crystal & space group & functional & resistivity times mean free path along worst axis [×10⁻¹⁶ Ω m²] \\
\hline
As4 Cu1 Sn3 & Pmn21, orthorhombic & r2SCAN+rVV10 & 99.6 \\